Simulation summary

crystal, symmetry, case, theory, result
V-Pd compound VPd₈, #139, -, DFT-r2SCAN, formation energy relative to the convex hull 0.0 meV/atom; cohesive energy (E_coh) 4.34 eV/atom; DOS at the Fermi level 1.02 per eV per atom; bare electronic specific heat coefficient γ 21.60 mJ/(mol K²); density ρ 11.36 g/cm^3
V-Pd-Cu compound VPd₈Cu₂, #12, -, DFT-r2SCAN, formation energy relative to the convex hull 20 meV/atom; cohesive energy (E_coh) 4.27 eV/atom; DOS at the Fermi level 0.80 per eV per atom; bare electronic specific heat coefficient γ 20.8 mJ/(mol K²); density ρ 10.94 g/cm^3
ordered Nb₃Mo₀.₂₅W₀.₇₅, #139, biaxially strained by -0.5% in the (001) plane, PBEsol+DMFT, Sommerfeld parameter γ 11.048 mJ/(mol K²)
Ru-Co compound Ru₉Co, #187, -, PBEsol+DMFT, Sommerfeld parameter γ 32.49 mJ/(mol K²)
Sr-Pd-Ga compound SrPdGa, #62, -, DFT-r2SCAN, formation energy relative to the convex hull 43 meV/atom; cohesive energy (E_coh) 3.59 eV/atom; DOS at the Fermi level 0.59 per eV per atom; bare electronic specific heat coefficient γ 4.17 mJ/(mol K²); density ρ 6.54 g/cm^3
Ba₂F₂Se, #139, -, r²SCAN+rVV10, vibrational entropy S_vib at T = 50 K 24.5 J/(mol K); vibrational entropy S_vib at T = 100 K 69.0 J/(mol K); vibrational entropy S_vib at T = 200 K 137.0 J/(mol K); vibrational entropy S_vib at T = 298 K 182.5 J/(mol K); vibrational entropy S_vib at T = 600 K 267.0 J/(mol K); vibrational entropy S_vib at T = 1000 K 330.5 J/(mol K)
Sr-Rh-Bi compound Sr₁₂RhBi₆, #148, -, r²SCAN+rVV10, formation energy relative to the convex hull 107 meV/atom; cohesive energy (E_coh) 3.18 eV/atom; DOS at the Fermi level 0.23 per eV per atom; bare electronic specific heat coefficient γ 10.1 mJ/(mol K²); density ρ 4.94 g/cm^3; spin-orbit-corrected formation energy per atom -0.830 eV/atom
Pr-Ga compound PrGa₂, #191, -, DFT-r2SCAN, formation energy relative to the convex hull 0.0 meV/atom; DOS at the Fermi level 0.41 per eV per atom; bare electronic specific heat coefficient γ 2.91 mJ/(mol K²); density ρ 6.77 g/cm^3
GaNOZn, #26, -, DFT-r2SCAN, vibrational entropy S_vib at T = 50 K 4.4 J/(mol K); vibrational entropy S_vib at T = 100 K 18.8 J/(mol K); vibrational entropy S_vib at T = 200 K 50.4 J/(mol K); vibrational entropy S_vib at T = 298 K 77.2 J/(mol K); vibrational entropy S_vib at T = 600 K 136.8 J/(mol K); vibrational entropy S_vib at T = 1000 K 185.2 J/(mol K)
rock-salt HoSe, Fm-3m, -, DFT-r2SCAN, formation energy relative to the convex hull 7 meV/atom; DOS at the Fermi level 0.46 per eV per atom; bare electronic specific heat coefficient γ 2.20 mJ/(mol K²); density ρ 8.74 g/cm^3
La3MgBi5, P63/mcm, -, r²SCAN+rVV10, formation energy relative to the convex hull 46 meV/atom; cohesive energy (E_coh) 3.92 eV/atom; DOS at the Fermi level 0.57 per eV per atom; bare electronic specific heat coefficient γ 12.06 mJ/(mol K²); density ρ 9.06 g/cm^3; spin-orbit-corrected formation energy per atom -0.933 eV/atom
strontium iridium silicide (Sr₃Ir₄Si₄), #217, -, DFT-r2SCAN, formation energy relative to the convex hull 13 meV/atom; cohesive energy (E_coh) 5.65 eV/atom; DOS at the Fermi level 0.49 per eV per atom; bare electronic specific heat coefficient γ 12.5 mJ/(mol K²); density ρ 8.79 g/cm^3; spin-orbit-corrected formation energy per atom -0.857 eV/atom